Simulation summary

* Y2Pt9Al [Cmmm]: r2SCAN meta-GGA field gradient Vzz (Y) 10.7 ×10²¹ V/m², field gradient's asymmetry (Y) 0.09, field gradient Vzz (Al) 3.55 ×10²¹ V/m², field gradient's asymmetry (Al) 0.51, quadrupole coupling size (Al) 12.6 MHz, highest NQR line (Al) 3.61 MHz
* Y2CuZn intermetallic [P4/mmm]: r2SCAN meta-GGA field gradient Vzz (Y) -0.26 ×10²¹ V/m², field gradient's asymmetry (Y) 0.16, field gradient Vzz (Cu) 0.74 ×10²¹ V/m², field gradient's asymmetry (Cu) 0.00, quadrupole coupling size (Cu) 3.94 MHz, highest NQR line (Cu) 1.97 MHz
* FeSc2VO6 (iron scandium vanadium oxide) [P1]: r2SCAN+U field gradient Vzz (Fe) 14.8 ×10²¹ V/m², field gradient's asymmetry (Fe) 0.22, field gradient Vzz (V) 5.87 ×10²¹ V/m², field gradient's asymmetry (V) 0.34, quadrupole coupling size (V) 7.38 MHz, highest NQR line (V) 1.56 MHz
* TlCaAsI6 [P312]: r2SCAN+rVV10 field gradient Vzz (Tl) -1.30 ×10²¹ V/m², field gradient's asymmetry (Tl) 0.00, field gradient Vzz (Ca) 0.46 ×10²¹ V/m², field gradient's asymmetry (Ca) 0.00, quadrupole coupling size (Ca) 0.455 MHz, highest NQR line (Ca) 0.097 MHz
* Sc4NiCu2Al intermetallic [R-3m]: r2SCAN meta-GGA field gradient Vzz (Ni) 1.82 ×10²¹ V/m², field gradient's asymmetry (Ni) 0.00, quadrupole coupling size (Ni) 7.14 MHz, highest NQR line (Ni) 3.57 MHz, field gradient Vzz (Cu) 0.31 ×10²¹ V/m², field gradient's asymmetry (Cu) 0.00
* FeZn13 [C2/m]: r2SCAN meta-GGA field gradient Vzz (Fe) -1.69 ×10²¹ V/m², field gradient's asymmetry (Fe) 0.47
* TaRhPd intermetallic [I4mm]: r2SCAN meta-GGA field gradient Vzz (Ta) 4.83 ×10²¹ V/m², field gradient's asymmetry (Ta) 0.00, quadrupole coupling size (Ta) 370 MHz, highest NQR line (Ta) 79.3 MHz, field gradient Vzz (Rh) -14.8 ×10²¹ V/m², field gradient's asymmetry (Rh) 0.00
* Mg3Rh5Si2 (magnesium rhodium silicide) [P4/mbm]: r2SCAN meta-GGA field gradient Vzz (Si) -1.51 ×10²¹ V/m², field gradient's asymmetry (Si) 0.99
* Cr6C2N [P-31m]: r2SCAN meta-GGA field gradient Vzz (Cr) -3.24 ×10²¹ V/m², field gradient's asymmetry (Cr) 0.74, quadrupole coupling size (Cr) 11.7 MHz, highest NQR line (Cr) 6.38 MHz, field gradient Vzz (C) 0.38 ×10²¹ V/m², field gradient's asymmetry (C) 0.80
* Tl3AsS3 [R3m]: r2SCAN+rVV10 field gradient Vzz (S) 13.3 ×10²¹ V/m², field gradient's asymmetry (S) 0.18, quadrupole coupling size (S) 22.3 MHz, highest NQR line (S) 11.2 MHz
* CsRbHfCl6 (cesium rubidium hafnium chloride) [P-31c]: r2SCAN+rVV10 field gradient Vzz (Cl) 6.53 ×10²¹ V/m², field gradient's asymmetry (Cl) 0.11, quadrupole coupling size (Cl) 12.9 MHz, highest NQR line (Cl) 6.46 MHz
* La2PuN4 (lanthanum plutonium nitride) [Pbam]: r2SCAN meta-GGA field gradient Vzz (La) 10.7 ×10²¹ V/m², field gradient's asymmetry (La) 0.98, quadrupole coupling size (La) 53.2 MHz, highest NQR line (La) 10.2 MHz